{"formula": "LiTlMn₂Cl₆", "sg": "C2/c, no. 15", "xc": "r2SCAN+U+rVV10", "molecular-field ordering temperature [K]": 64, "θCW [K]": -65}
{"formula": "CrFeP", "sg": "Pnma, no. 62", "xc": "DFT (r2SCAN)", "molecular-field ordering temperature [K]": 1300, "θCW [K]": -1280, "energy width of the spin-wave spectrum [meV]": 284}
{"formula": "Li₅ReO₅", "sg": "C2/m, no. 12", "xc": "DFT (r2SCAN)", "remark": "With all its spins parallel, the crystal lies 49 meV per spin above this order in r2SCAN, which is far less than in the model. So its spins don't follow the model, and none of these values can be relied on", "molecular-field ordering temperature [K]": 818, "θCW [K]": -695, "energy width of the spin-wave spectrum [meV]": 299, "speed of the fastest magnons [km/s]": 170}